## V3TiC2N2 (I4/mmm)
PET-MAD-S 1.6 (machine-learned potential) results
volume of the unit cell (16 atoms): 144.7 Å³
volume per atom: 9.046 Å³

## Ti2MgON2 (P4/nmm)
DFT (r2SCAN) results
volume of the unit cell (Z = 2): 113.8 Å³

## Ni4Y2SbAs3 (P-4m2)
DFT (r2SCAN) results
volume of the unit cell (10 atoms): 167.2 Å³
volume per atom: 16.72 Å³

## Li2RbCsSiO4 (P-1)
DFT (r2SCAN) results
volume of the unit cell: 267.9 Å³
number of formula units Z: 2

## Cs2Li4Fe2O5 (P21/c)
PBE+U results
volume of the unit cell: 455.3 Å³
number of atoms in the cell: 26

## Te4Sb3AsI4 (Cm)
HSE06+D3(BJ) results
volume of the unit cell (Z = 2): 802.6 Å³

## Cd8S3Se5 (P2/m)
DFT (PBEsol) results
volume of the unit cell: 339.6 Å³
number of formula units Z: 1

## Ta2HfN4H2 (P-3m1)
DFT (r2SCAN) results
volume of the unit cell: 89.28 Å³
number of atoms in the cell: 9
volume per atom: 9.920 Å³

## Ga3InN2As2 (R3m)
DFT (PBEsol) results
volume of the unit cell (hexagonal axes): 425.7 Å³
number of formula units Z: 3

## MgSrBr2 (R-3m)
r2SCAN-L results
volume of the unit cell (hexagonal axes): 562.6 Å³
number of atoms in the cell: 12

## Al4Ru5Ti (P4/mmm)
DFT (PBEsol) results
volume of the unit cell (10 atoms): 133.9 Å³

## Ni2TiSi (Cmcm)
DFT (r2SCAN) results
volume of the unit cell: 197.3 Å³
number of atoms in the cell: 16
volume per atom: 12.33 Å³

## CsO3Cl (R3m)
SCAN results
volume of the unit cell (hexagonal axes, Z = 3): 285.6 Å³
volume per atom: 19.04 Å³

## Cd3Hg2S2Se3 (R3m)
Stillinger-Weber (force field) results
volume of the unit cell (hexagonal axes, 30 atoms): 799.4 Å³

## IrSc6O12 (R-3)
HISS results
volume of the unit cell (hexagonal axes, Z = 3): 636.7 Å³

## ZrK2O3 (Cmmm)
hybrid DFT (HSE06) results
volume of the unit cell: 193.3 Å³
number of atoms in the cell: 12
volume per atom: 16.11 Å³